Calculations on Fe₂PtNi (Pmmm) with LDA yield a magnetic moment of 6.23 μB/formula unit.

With r²SCAN+rVV10, we obtain for BaSbI (P4/nmm) a magnetic moment of 0.00 μB/formula unit.

With PBE+U, we obtain for EuRu₂Ga₁₀ (Cmcm) a magnetic moment of 0.00 μB/formula unit.

With rev-vdW-DF2, we obtain for BiOS (I4/mmm) a magnetic moment of 0.00 μB/formula unit.

With r²SCAN, we obtain for ScFePt₆ (P4/mmm) a magnetic moment of 5.18 μB/formula unit.

With r²SCAN, we obtain for Eu₂Ge (Pnma) a magnetic moment of 14.00 μB/formula unit.

With r²SCAN, we obtain for Np₃Rh₃Ga₈ (Imm2) a magnetic moment of 0.00 μB/formula unit.

With r²SCAN, we obtain for LiSr₂GaGe₂ (Fmmm) a magnetic moment of 0.00 μB/formula unit.

Calculations on MnCo3 (Pmmn) with r²SCAN yield a magnetic moment of 8.9 μB/formula unit.

With r²SCAN, we obtain for CuSnF₆ (I4/m) (remark: another spin order may be lower) a magnetic moment of 1.00 μB/formula unit.

With r²SCAN+rVV10, we obtain for rocksalt PbSe a magnetic moment of 0.00 μB/formula unit.

With HSE06, we obtain for CdI2-type TiCl₂ (remark: in its own antiferromagnetic order) a magnetic moment of 0.00 μB/formula unit.